[rigid-ion Morse (force field)] SnSiO4 [No. 164]: unit cell volume = 267.4 Å³, number of formula units Z = 2, volume per atom = 22.28 Å³